Nb3Pt2Ti4 in P-3m1, no. 164 by PET-OMat-S (machine-learned potential) -> cell volume 148.0 Å³, number of atoms in the cell 9, volume per atom 16.44 Å³
Ga16Rh3 in Ccce, no. 68 by r2SCAN meta-GGA -> cell volume 1268 Å³, number of formula units Z 4
alpha-NaO3V by DFT (PBE) -> cell volume 594.0 Å³, number of formula units Z 8, volume per atom 14.85 Å³
SrPbO2 in Pmmn by MACE-MPA-0 (machine-learned potential) (remark: doubtful: it relaxed to a cell whose proportions differ from the given one's by over 8%) -> cell volume (Z = 2) 187.9 Å³, volume per atom 23.48 Å³
LiAgZnGeTe4 in I-4 by r2SCAN meta-GGA -> cell volume (Z = 2) 479.8 Å³
As4Ga2In5Sb3 in R3m, no. 160 by HSE06 hybrid DFT -> cell volume (hexagonal axes, 42 atoms) 1244 Å³
FeIrMgSn in F-43m, no. 216 by optB88-vdW -> cell volume (16 atoms) 258.1 Å³
AgGaSSe in Cc, no. 9 by r2SCAN meta-GGA -> cell volume 369.6 Å³, number of atoms in the cell 16, volume per atom 23.10 Å³
FeB-type NiY by DFT (PBE) -> cell volume (8 atoms) 162.0 Å³, volume per atom 20.25 Å³
Cr4F11O in P1, no. 1 by r2SCAN+U -> cell volume 183.0 Å³, number of atoms in the cell 16
PbSn in I-4m2, no. 119 by PET-OMat-S (machine-learned potential) -> cell volume (Z = 2) 122.7 Å³, volume per atom 30.68 Å³
Cd2HgCl6 in C2/m by PET-OMat-S+D3(BJ) (machine-learned potential) -> cell volume (Z = 2) 459.7 Å³, volume per atom 25.54 Å³
PdSi2Zr2 in P4/mbm, no. 127 by DFT (PBEsol) -> cell volume (Z = 2) 166.0 Å³
CoCs2NiPdS4 in C2/m, no. 12 by N12 -> cell volume 451.2 Å³, number of atoms in the cell 18
B2In2N3Sb in Cm, no. 8 by rev-vdW-DF2 -> cell volume 256.7 Å³, number of formula units Z 2
BeCu2GeTe4 in I-4, no. 82 by r2SCAN+rVV10 -> cell volume (Z = 2) 404.6 Å³, volume per atom 25.29 Å³
CdPb4S3Se2 in I4mm, no. 107 by vdW-DF-cx -> cell volume (20 atoms) 525.0 Å³
AsCuSeTh in P2_1/c, no. 14 by HSEsol -> cell volume 337.9 Å³, number of formula units Z 4
α-NbPd3 by r2SCAN+D3(BJ) -> cell volume (8 atoms) 120.2 Å³
B2CSe in I-42d by r2SCAN meta-GGA -> cell volume 157.7 Å³, number of atoms in the cell 16, volume per atom 9.858 Å³
ordered Hf0.5Ti0.5Ni3 in P-6m2, no. 187 by DFT (PBE) -> cell volume 98.52 Å³, number of atoms in the cell 8
MgNi2Te3 in P6_322, no. 182 by MACE-MPA-0 (machine-learned potential) -> cell volume (Z = 2) 255.0 Å³
Na4SnO3 in Cc by r2SCAN meta-GGA -> cell volume (32 atoms) 527.0 Å³, volume per atom 16.47 Å³
Fe2NiPd in Cmmm, no. 65 by DFT (PBEsol) -> cell volume 96.48 Å³, number of formula units Z 2, volume per atom 12.06 Å³